[HSE06] thallium copper oxide (TlCuO) (I4/mmm, No. 139), ISPIN = 1: theoretical electronic band gap = 1.3 eV
[HSE06] Cs₂PdCl₆ (cesium hexachloropalladate(IV)) (Fm3̄m, No. 225): theoretical electronic band gap = 2.5 eV
[r²SCAN] ζ′-SnAu₅: theoretical electronic band gap = 0.0 eV; vs lab value: band gap = 0 eV (a metal, no gap)
[r²SCAN] t-hafnia(100) slab, film thickness 5.3 Å: theoretical electronic band gap = 3.1 eV; vs lab value: bulk HfO2 (phase not stated): band gap = 5.65 eV (indirect)